First-principles data

Q: What does r2SCAN+D3(BJ)+SOC give for LuZrN2 in R-3m?
A: The cell volume (hexagonal axes) is 148.7 Å³ and the number of atoms in the cell is 12.

Task: estimate the SevenNet-l3i5 (machine-learned potential) result for Ga2Al3NSb4 in R3m.
Answer: volume of the unit cell (hexagonal axes) 761.3 Å³ and number of formula units Z 3

Q: What does LDA give for thortveitite-type Sc2Si2O7?
A: The conventional cell volume is 246.4 Å³ and the number of formula units Z is 2.

Q: What does r2SCAN+U give for Cs3Mo2O8 in C2/c?
A: The unit cell volume is 1114 Å³, the number of atoms in the cell is 52 and the volume per atom is 21.43 Å³.

Q: What does LDA give for HfNi2Sb in Fm-3m?
A: The volume of the unit cell is 233.0 Å³ and the number of atoms in the cell is 16.

Task: estimate the r2SCAN+D3(BJ) result for Hf3SnS4Se2Te2 in Cm.
Answer: unit cell volume 619.2 Å³ and number of formula units Z 2

Task: estimate the r2SCAN result for V2MoZn in Immm.
Answer: unit cell volume (Z = 2) 111.1 Å³ and volume per atom 13.89 Å³

Q: What does optB86b-vdW give for ZnSb2F8 in P21/c?
A: The unit cell volume (22 atoms) is 317.7 Å³ and the volume per atom is 14.44 Å³.

Task: estimate the PET-OMat-S (machine-learned potential) result for SrNiGe3 in I4mm.
Answer: volume of the unit cell (10 atoms) 194.9 Å³

Q: What does r2SCAN+rVV10 give for K2ReS4 in P21/m?
A: The cell volume is 376.7 Å³, the number of atoms in the cell is 14 and the volume per atom is 26.91 Å³.

Task: estimate the AM05 result for CsAcSSe in R3m.
Answer: unit cell volume (hexagonal axes, Z = 3) 436.4 Å³

Q: What does r2SCAN give for Ti3C in P63/mcm?
A: The unit cell volume (Z = 2) is 117.2 Å³.